Ag2 Cu1 O2 [No. 71] by r²SCAN+U → resistivity–mean free path product along the worst axis 209 ×10⁻¹⁶ Ω m²
Cu1 Se6 Ta2 [No. 12] by r²SCAN+rVV10 → resistivity–mean free path product along the worst axis 101 ×10⁻¹⁶ Ω m²
Au3 Rh2 Zn4 [No. 164] by r2SCAN meta-GGA → resistivity–mean free path product along the worst axis 23.4 ×10⁻¹⁶ Ω m²
Cu3 Sc2 Zr1 [No. 123] by r2SCAN meta-GGA → resistivity–mean free path product along the worst axis 23.9 ×10⁻¹⁶ Ω m²